DFT results

With r²SCAN, we obtain for UOs (space group I213) a conventional cell volume of 284.6 Å³ and a number of formula units Z of 8.

Calculations on Ge2Y2O5 (space group P-3m1) with LDA yield a conventional cell volume (9 atoms) of 125.4 Å³ and a volume per atom of 13.93 Å³.

Calculations on GaLaCaO4 (space group Pnma) with r²SCAN yield a conventional cell volume of 432.9 Å³ and a number of atoms in the cell of 28.

Calculations on Zn5In (space group P4/mmm) with LAK yield a conventional cell volume of 104.2 Å³, a number of formula units Z of 1 and a volume per atom of 17.36 Å³.

With r²SCAN, we obtain for BiNiLa3 (space group R-3m) a conventional cell volume (hexagonal axes) of 479.2 Å³, a number of formula units Z of 3 and a volume per atom of 31.95 Å³.

With r²SCAN, we obtain for Sr2AgGa (space group P21/m) a conventional cell volume (Z = 2) of 252.3 Å³ and a volume per atom of 31.54 Å³.

With LDA, we obtain for PbClBr (space group P4/nmm) a conventional cell volume (Z = 2) of 171.7 Å³ and a volume per atom of 28.61 Å³.

Calculations on Nb2Na5KO8 (space group P1) with r²SCAN yield a conventional cell volume of 266.1 Å³ and a number of formula units Z of 1.

Calculations on HgCdTe2 (space group R3m) with PET-OMat-S+D3(BJ) (machine-learned potential) yield a conventional cell volume (hexagonal axes) of 419.6 Å³, a number of formula units Z of 3 and a volume per atom of 34.97 Å³.

Calculations on Zr2GeAsTe2 (space group P-4m2) with r2SCAN+rVV10 yield a conventional cell volume (6 atoms) of 142.1 Å³.

Calculations on GdCe2Si2 (space group P4/mbm) with r²SCAN yield a conventional cell volume (Z = 2) of 258.0 Å³.

Calculations on C15 Bi2K with vdW-DF-cx (remark: doubtful: the k-mesh, or the interpolation on it, may be too coarse) yield a conventional cell volume (Z = 8) of 851.2 Å³.

With SevenNet-0 (machine-learned potential), we obtain for ScBaO6I (space group P312) a conventional cell volume (9 atoms) of 146.7 Å³.

Calculations on Pt6YSb (space group P4/mmm) with r2SCAN+SOC yield a conventional cell volume of 134.8 Å³ and a number of atoms in the cell of 8.

Calculations on Ti2MnRh5 (space group Pbam) with r²SCAN yield a conventional cell volume of 224.8 Å³, a number of atoms in the cell of 16 and a volume per atom of 14.05 Å³.

With r2SCAN+rVV10, we obtain for ScLiCs2Br6 (space group Fm-3m) a conventional cell volume (Z = 4) of 1240 Å³ and a volume per atom of 31.01 Å³.

With PBE, we obtain for Hf4CN3 (space group Pm-3m) a conventional cell volume (8 atoms) of 95.66 Å³.

Calculations on Sn2TiBaO6 (space group P4mm) with MACE-MPA-0 (machine-learned potential) (remark: doubtful: it relaxed to a cell whose proportions differ from the given one's by over 8%) yield a conventional cell volume (10 atoms) of 144.5 Å³.

With MACE-MPA-0 (machine-learned potential), we obtain for Ti4MoZr3Si8 (space group Pmm2) a conventional cell volume of 254.6 Å³ and a number of formula units Z of 1.

Calculations on TlFeO3 (space group Pnma) with r2SCAN+U yield a conventional cell volume (Z = 4) of 228.8 Å³.

Calculations on Mg2BaAs2 (space group I4/mmm) with HSEsol yield a conventional cell volume of 250.8 Å³ and a number of formula units Z of 2.

With r2SCAN+rVV10, we obtain for ZrHf2N3I3 (space group Pmmn) a conventional cell volume (Z = 2) of 431.5 Å³.

Calculations on Ra3BaF8 (space group Pm-3m) with PBEsol yield a conventional cell volume (Z = 1) of 248.0 Å³.

Calculations on NbPb15Te24 (space group P1) with r2SCAN+rVV10 yield a conventional cell volume of 1351 Å³ and a number of formula units Z of 1.

Calculations on elemental ruthenium (space group Pm-3n) with PBEsol yield a conventional cell volume (8 atoms) of 109.8 Å³.

Calculations on AgPd5 (space group P4/mmm) with HISS yield a conventional cell volume (Z = 1) of 92.29 Å³.

Calculations on SiO2 (space group I41/amd) with PBE yield a conventional cell volume of 106.1 Å³ and a number of formula units Z of 4.

Calculations on SrCu10O6 (space group Pnna) with r2SCAN+U yield a conventional cell volume (Z = 4) of 951.3 Å³.

With r2SCAN+rVV10, we obtain for SnSr2Se3 (space group P-3m1) a conventional cell volume of 177.1 Å³, a number of formula units Z of 1 and a volume per atom of 29.51 Å³.

Calculations on Ga5P2AsSb2 (space group I-4m2) with PBEsol yield a conventional cell volume of 475.5 Å³, a number of formula units Z of 2 and a volume per atom of 23.77 Å³.

With vdW-DF3-opt2, we obtain for rock-salt YN (space group Fm-3m) a conventional cell volume (8 atoms) of 116.1 Å³ and a volume per atom of 14.51 Å³.

Calculations on InMn2NaTe4 (space group I-42m) with PBE+U yield a conventional cell volume (Z = 2) of 582.5 Å³.